Compound  Symmetry  Case  Theory  Result
Dion–Jacobson rubidium calcium niobate  -  electrons in the conduction band  HSE06+SOC  (PF/τ)_max (300 K) 4.9 ×10¹⁰ W/(m K² s); (PF/τ)_max (600 K) 14 ×10¹⁰ W/(m K² s); (PF/τ)_max (900 K) 25 ×10¹⁰ W/(m K² s)
RbOH  Cmc21  electrons  HSE06+SOC  (PF/τ)_max (300 K) 2.7 ×10¹⁰ W/(m K² s); (PF/τ)_max (600 K) 7.4 ×10¹⁰ W/(m K² s); (PF/τ)_max (900 K) 13 ×10¹⁰ W/(m K² s)
Ag2CdSiTe3Se  Cm  electrons in the conduction band  HSE06+SOC  maximum power factor per unit relaxation time (PF/τ) for Seebeck magnitudes ≥ 100 μV/K at 300 K 1.3 ×10¹⁰ W/(m K² s); maximum power factor per unit relaxation time (PF/τ) for Seebeck magnitudes ≥ 100 μV/K at 600 K 7.1 ×10¹⁰ W/(m K² s); maximum power factor per unit relaxation time (PF/τ) for Seebeck magnitudes ≥ 100 μV/K at 900 K 22 ×10¹⁰ W/(m K² s)
TlAgI2  I4/mcm  electrons in the conduction band  HSE06+SOC  (PF/τ)_max (300 K) 3.0 ×10¹⁰ W/(m K² s); (PF/τ)_max (600 K) 8.7 ×10¹⁰ W/(m K² s); (PF/τ)_max (900 K) 16 ×10¹⁰ W/(m K² s)
MgSeO4 (magnesium selenate)  Cmcm  positive charge carriers (holes)  HSE06+SOC  (PF/τ)_max (300 K) 18 ×10¹⁰ W/(m K² s); (PF/τ)_max (600 K) 38 ×10¹⁰ W/(m K² s); (PF/τ)_max (900 K) 48 ×10¹⁰ W/(m K² s)
X1-yttrium oxyorthosilicate  -  electrons in the conduction band  r2SCAN+SOC  (PF/τ)_max (300 K) 4.2 ×10¹⁰ W/(m K² s); (PF/τ)_max (600 K) 10 ×10¹⁰ W/(m K² s); (PF/τ)_max (900 K) 15 ×10¹⁰ W/(m K² s)
pyrite-type SiN2  -  electrons in the conduction band  HSE06+SOC  (PF/τ)_max (300 K) 33 ×10¹⁰ W/(m K² s); (PF/τ)_max (600 K) 100 ×10¹⁰ W/(m K² s); (PF/τ)_max (900 K) 150 ×10¹⁰ W/(m K² s)
orthorhombic silicon(IV) selenide  -  positive charge carriers (holes)  HSE06+SOC  (PF/τ)_max (300 K) 11 ×10¹⁰ W/(m K² s); (PF/τ)_max (600 K) 23 ×10¹⁰ W/(m K² s); (PF/τ)_max (900 K) 32 ×10¹⁰ W/(m K² s)
Cd2P3I  C2/c  electrons in the conduction band  HSE06+SOC  maximum power factor per unit relaxation time (PF/τ) for Seebeck magnitudes ≥ 100 μV/K at 300 K 4.4 ×10¹⁰ W/(m K² s); maximum power factor per unit relaxation time (PF/τ) for Seebeck magnitudes ≥ 100 μV/K at 600 K 13 ×10¹⁰ W/(m K² s); maximum power factor per unit relaxation time (PF/τ) for Seebeck magnitudes ≥ 100 μV/K at 900 K 35 ×10¹⁰ W/(m K² s)
erlichmanite (osmium(IV) sulfide)  -  positive charge carriers (holes)  HSE06+SOC  (PF/τ)_max (300 K) 17 ×10¹⁰ W/(m K² s); (PF/τ)_max (600 K) 34 ×10¹⁰ W/(m K² s); (PF/τ)_max (900 K) 44 ×10¹⁰ W/(m K² s)
Cu2SiO3  Cmc21  positive charge carriers (holes)  r2SCAN+SOC  (PF/τ)_max (300 K) 16 ×10¹⁰ W/(m K² s); (PF/τ)_max (600 K) 38 ×10¹⁰ W/(m K² s); (PF/τ)_max (900 K) 52 ×10¹⁰ W/(m K² s)
ScTaO4 (scandium orthotantalate)  P21/c  positive charge carriers (holes)  HSE06+SOC  (PF/τ)_max (300 K) 6.3 ×10¹⁰ W/(m K² s); (PF/τ)_max (600 K) 18 ×10¹⁰ W/(m K² s); (PF/τ)_max (900 K) 32 ×10¹⁰ W/(m K² s)